Calculated properties

r2SCAN+rVV10 gives Au2 Te3 Ti1 (C2/m, no. 12) a principal component of the electric field gradient at the titanium site of -2.40 ×10²¹ V/m², a (V<sub>xx</sub> − V<sub>yy</sub>)/V<sub>zz</sub> at the Ti site of 0.34, a Ti quadrupolar coupling constant C<sub>Q</sub> (absolute value) of 14.3 MHz and a highest Ti NQR frequency of 3.03 MHz.
r2SCAN+rVV10 gives Ge1 Rb1 S4 Y1 (P2<sub>1</sub>/m, no. 11) a principal component of the electric field gradient at the rubidium site of 2.58 ×10²¹ V/m², a (V<sub>xx</sub> − V<sub>yy</sub>)/V<sub>zz</sub> at the Rb site of 0.13, a Rb quadrupolar coupling constant C<sub>Q</sub> (absolute value) of 8.33 MHz, a highest Rb NQR frequency of 4.18 MHz, a principal component of the electric field gradient at the yttrium site of 6.49 ×10²¹ V/m² and a (V<sub>xx</sub> − V<sub>yy</sub>)/V<sub>zz</sub> at the Y site of 0.97.
r2SCAN meta-GGA gives Ir4 La2 Mg1 P3 (P-4m2, no. 115) a principal component of the electric field gradient at the lanthanum site of 7.60 ×10²¹ V/m², a (V<sub>xx</sub> − V<sub>yy</sub>)/V<sub>zz</sub> at the La site of 0.13, a La quadrupolar coupling constant C<sub>Q</sub> (absolute value) of 37.9 MHz, a highest La NQR frequency of 8.10 MHz, a principal component of the electric field gradient at the magnesium site of -0.83 ×10²¹ V/m² and a (V<sub>xx</sub> − V<sub>yy</sub>)/V<sub>zz</sub> at the Mg site of 0.00.
r2SCAN meta-GGA predicts that Cr3 Fe1 (P2/m, no. 10) has a principal component of the electric field gradient at the iron site of -0.52 ×10²¹ V/m² and a (V<sub>xx</sub> − V<sub>yy</sub>)/V<sub>zz</sub> at the Fe site of 0.43.
r2SCAN meta-GGA gives ordered In<sub>1.75</sub>Ga<sub>0.25</sub>O<sub>3</sub> (C2/c, no. 15) a principal component of the electric field gradient at the gallium site of 3.42 ×10²¹ V/m², a (V<sub>xx</sub> − V<sub>yy</sub>)/V<sub>zz</sub> at the Ga site of 0.59, a Ga quadrupolar coupling constant C<sub>Q</sub> (absolute value) of 14.1 MHz and a highest Ga NQR frequency of 7.46 MHz.
r2SCAN meta-GGA gives Mn2 Pd9 Zn1 (P4/mmm, no. 123) a principal component of the electric field gradient at the manganese site of -0.10 ×10²¹ V/m², a (V<sub>xx</sub> − V<sub>yy</sub>)/V<sub>zz</sub> at the Mn site of 0.00, a Mn quadrupolar coupling constant C<sub>Q</sub> (absolute value) of 0.795 MHz, a highest Mn NQR frequency of 0.238 MHz, a principal component of the electric field gradient at the zinc site of 0.06 ×10²¹ V/m² and a (V<sub>xx</sub> − V<sub>yy</sub>)/V<sub>zz</sub> at the Zn site of 0.00.
r2SCAN+rVV10 predicts that Cs3 Np1 Se8 Y3 (R-3m, no. 166) has a principal component of the electric field gradient at the cesium site of -13.0 ×10²¹ V/m², a (V<sub>xx</sub> − V<sub>yy</sub>)/V<sub>zz</sub> at the Cs site of 0.51, a Cs quadrupolar coupling constant C<sub>Q</sub> (absolute value) of 1.08 MHz, a highest Cs NQR frequency of 0.225 MHz, a principal component of the electric field gradient at the yttrium site of 1.55 ×10²¹ V/m² and a (V<sub>xx</sub> − V<sub>yy</sub>)/V<sub>zz</sub> at the Y site of 0.11.
r2SCAN meta-GGA predicts that SrCuIn2 (Cmcm) has a principal component of the electric field gradient at the strontium site of 3.85 ×10²¹ V/m², a (V<sub>xx</sub> − V<sub>yy</sub>)/V<sub>zz</sub> at the Sr site of 0.78, a Sr quadrupolar coupling constant C<sub>Q</sub> (absolute value) of 28.4 MHz, a highest Sr NQR frequency of 4.49 MHz, a principal component of the electric field gradient at the copper site of -1.37 ×10²¹ V/m² and a (V<sub>xx</sub> − V<sub>yy</sub>)/V<sub>zz</sub> at the Cu site of 0.34.
r2SCAN meta-GGA gives Al1 F3 (Cmmm, no. 65) a principal component of the electric field gradient at the aluminum site of -0.39 ×10²¹ V/m², a (V<sub>xx</sub> − V<sub>yy</sub>)/V<sub>zz</sub> at the Al site of 0.00, an Al quadrupolar coupling constant C<sub>Q</sub> (absolute value) of 1.37 MHz and a highest Al NQR frequency of 0.410 MHz.
r2SCAN meta-GGA gives Ga3 Ni1 Sr2 Zn4 (P-4m2, no. 115) a principal component of the electric field gradient at the strontium site of -0.93 ×10²¹ V/m², a (V<sub>xx</sub> − V<sub>yy</sub>)/V<sub>zz</sub> at the Sr site of 0.80, a Sr quadrupolar coupling constant C<sub>Q</sub> (absolute value) of 6.86 MHz, a highest Sr NQR frequency of 1.08 MHz, a principal component of the electric field gradient at the nickel site of 1.47 ×10²¹ V/m² and a (V<sub>xx</sub> − V<sub>yy</sub>)/V<sub>zz</sub> at the Ni site of 0.00.
r2SCAN meta-GGA predicts that Pd2 Rh1 Sc4 (Cmmm, no. 65) has a principal component of the electric field gradient at the rhodium site of 0.37 ×10²¹ V/m², a (V<sub>xx</sub> − V<sub>yy</sub>)/V<sub>zz</sub> at the Rh site of 0.70, a principal component of the electric field gradient at the palladium site of 4.48 ×10²¹ V/m², a (V<sub>xx</sub> − V<sub>yy</sub>)/V<sub>zz</sub> at the Pd site of 0.76, a Pd quadrupolar coupling constant C<sub>Q</sub> (absolute value) of 71.4 MHz and a highest Pd NQR frequency of 19.7 MHz.
r2SCAN+rVV10 gives TiIrSe4 (C2/m) a principal component of the electric field gradient at the titanium site of -4.03 ×10²¹ V/m², a (V<sub>xx</sub> − V<sub>yy</sub>)/V<sub>zz</sub> at the Ti site of 0.69, a Ti quadrupolar coupling constant C<sub>Q</sub> (absolute value) of 24.1 MHz and a highest Ti NQR frequency of 4.90 MHz.